DFT results

At the HSE06 hybrid DFT level, Y<sub>2</sub>In<sub>2</sub>AlN<sub>5</sub> [R-3m] shows a unit cell volume (hexagonal axes, Z = 3) of 372.5 Å³.
At the HSE06+D3 level, C<sub>3</sub>H<sub>20</sub>N<sub>4</sub>S<sub>10</sub> [Fmm2] shows a unit cell volume (148 atoms) of 2059 Å³.
At the DFT (PBEsol) level, AuCu3-type ScIn3 [Pm-3m] shows a conventional cell volume of 88.43 Å³ and a number of atoms in the cell of 4.
According to HSE06 hybrid DFT, HfCrAg [P4/nmm] has a cell volume (Z = 2) of 100.6 Å³.